Calculated properties

Within r2SCAN, Au₃PtNa₂ in R3̄m, #166 is found to have a total spin moment of 0.00 μB/formula unit.
Ni₅PdPt₄ in P4/mmm, #123 was studied in HSE06, where its magnetic moment equals 7.27 μB/formula unit.
Within r2SCAN, AlIn₂As₃ in Cc, #9 is found to have a net moment m per formula unit of 0.00 μ_B.
Within vdW-DF-cx, Ga₂Ni₄FeMn in P4/mmm, #123 is found to have a net moment m per formula unit of 7.18 μ_B.
CoTe (cobalt monotelluride) in P6₃/mmc, #194 was studied in r2SCAN, where its net magnetic moment equals 0.00 μB per formula unit.
Within HSEsol, SrO₂ (strontium dioxide) in I4/mmm, #139 is found to have a magnetic moment of 0.00 μB/formula unit.
CdPtRb₂ in P3̄m1, #164 was studied in r2SCAN, where its magnetic moment equals 0.00 μB per formula unit.
BaNiSi2 in Cmcm was studied in r2SCAN, where its total magnetic moment per formula unit equals 0.00 μB.